PdNi4Cu4(001) (space group No. 139), 5.3 Å thick layer by r2SCAN+rVV10 (remark: doubtful: it includes the strain energy of another functional's geometry) => surface formation energy 2.4 J m-2
Cs2KRbCa4Bi4 (space group I4mm) by DFT (r2SCAN) => CBM effective mass 0.19 m₀
U2Ta6O19 (space group No. 63) by r2SCAN+U shifted to the HSE06 gap => theoretical absorption onset energy minus bandgap 0.11 eV, lowest photon energy with direct absorption coefficient α_dir ≥ 10 μm⁻¹ 5.29 eV, direct optical absorption coefficient α at λ = 589 nm 0.00 per μm, ideal PCE at 0.5 μm absorber thickness (direct transitions only) 11.4 %
cubic Laves phase CaRh2 by DFT (r2SCAN) => cell volume per atom 18 Å^3/atom
NaAl(SeO4)2 (space group No. 12) by AFQMC on cohesion (with the RPA's size correction) => auxiliary-field QMC cohesive energy E_coh 4.16 eV/atom, relative correlation contribution to the cohesive energy 51 %
SrZr2N3 (space group No. 164) by DFT-PBEsol => cell volume per atom 13 Å^3/atom
1L-GeS/1L-GaSe by r2SCAN+rVV10 with HSE06 band edges (remark: this method failed a lab check: barrier for holes) => ΔEv (GaSe relative to GeS) -0.881 eV
KHI2 (space group No. 140) by EV93 (remark: doubtful) => hole effective mass (harmonic mean over directions) 0.903 m₀
W4Si3 (space group I4/mcm) by DFT (r2SCAN) => mass density 13.78 g cm⁻³, formation energy ΔEcp relative to the most competing phases 268 meV atom⁻¹, E_coh 6.49 eV/atom, N(EF) 0.54 per eV per atom
CuGa7As6Te2 (space group No. 115) by DFT (r2SCAN) => cell volume per atom 24 Å^3/atom
Ba2(CN2)Br2 (space group No. 12) by hybrid DFT (HSE06) => theoretical Eg 5.0 eV
YZn3N3 (space group No. 194) by SOGGA11 (remark: doubtful: it includes the strain energy of another functional's geometry) => formation energy from the elements -0.4 eV/atom
W3MoTe2Se4S2 (space group P3m1) by hybrid DFT (HSE06) => bandgap calculated with spin–orbit coupling (SOC) 0.00 eV
TaTiSi2P2 (space group P4mm) by hybrid DFT (HSE06) (remark: doubtful: it includes the strain energy of another functional's geometry) => formation energy from the elements -0.7 eV/atom
RbK2CmV2O8 (space group No. 164) by r2SCAN shifted to the HSE06 gap => refractive index at 589 nm (E ⊥ c) 1.86, refractive index nc at 589 nm 1.91
Ti2CrNiRh2Al2 (space group No. 115) by DFT (r2SCAN) => wavelength of the reflectance dip 460 nm, reflectivity at the bottom of the spectral dip 47 %
Ag2ZnSiO4 (space group No. 82) by DFT (r2SCAN) => effective e33 along the optimum direction 0.38 C/m², magnitude of the hydrostatic piezoelectric coefficient dh 0.0 pC/N, piezoelectric voltage constant g33 maximized over crystal orientation 160 mV m/N, highest electromechanical coupling constant K² (thickness mode) 1.1 %, largest squared electromechanical coupling factor for thickness-shear vibration 17.2 %, maximum e31,f 0.75 C/m²
Sc5CoAu4 (space group No. 123) by DFT (r2SCAN) => D(EF) with spin-orbit interaction 0.59 per eV per atom
Sr2Rh3IrSn4 (space group P-4m2) by DFT (r2SCAN) => strontium electric field gradient (Vzz) 1.35 ×10²¹ V/m², EFG asymmetry parameter η at the Sr site 0.51, Sr quadrupolar coupling magnitude 9.99 MHz, highest Sr NQR frequency 1.63 MHz
C-type lutetium disilicate, neutral lutetium-site vacancy (V_Lu), Lu-rich by DFT (r2SCAN) => formation energy before relaxation 16.82 eV, net magnetic moment change Δμ 3 Bohr magnetons
Li2TbSbS4 (space group P2/m) by r2SCAN shifted to the HSE06 gap => RI (long-wavelength limit) 2.79, high-frequency dielectric constant 7.81, 589 nm refractive index 3.11, birefringence in the long-wavelength limit 0.189, Δn at 589 nm 0.289, lowest photon energy with direct absorption coefficient α_dir ≥ 1 μm⁻¹ 2.50 eV
Ga2S9 (space group No. 41) by r2SCAN+rVV10 => mass density 2.59 g cm⁻³, E_coh 3.38 eV/atom
NbCuSi (space group No. 62) by DFT (r2SCAN) => shortest Cu–Si distance 2.33 Å, shortest Nb–Si distance 2.64 Å
WO3 (tungstia) (space group No. 14), hydrogen at an interstitial site (H_i), growth conditions giving the lowest defect formation energy by r2SCAN with HSE06 band edges => midgap formation energy -0.97 eV